Calculated properties

* WRu2Ni (P4/mmm), +2% uniaxial strain along [001]: PBEsol+DMFT electronic heat capacity coefficient 6.896 mJ/(mol K²)
* As42Te39Se19 glass: r2SCAN+rVV10 (remark: a learned potential made the glass) vibrational entropy S_vib at room temperature 5.42 k_B per atom, zero-point energy per atom 22.5 meV/atom
* Mg2Ru5SiP2 (P4/mbm): DFT (r2SCAN) convex hull distance ΔE_hull 7 meV/atom, crystal binding energy relative to isolated atoms 5.19 eV per atom, DOS at the Fermi level 0.43 per eV per atom, bare Sommerfeld coefficient 10.2 mJ/(mol K²), density 7.68 g/cm³
* Ta4Nb3Co6 (R-3m): DFT (r2SCAN) convex hull distance ΔE_hull 45 meV/atom, crystal binding energy relative to isolated atoms 6.24 eV per atom, DOS at the Fermi level 0.88 per eV per atom, bare Sommerfeld coefficient 27.0 mJ/(mol K²), density 12.14 g/cm³, formation energy per atom including spin-orbit coupling -0.129 eV per atom